First-principles data

When rhombohedral RbPaS₂ in R3̄m, No. 166 is calculated with r2SCAN+rVV10, the Pa-site μ_spin magnitude (incl. SOC) is 1.15 μ_B.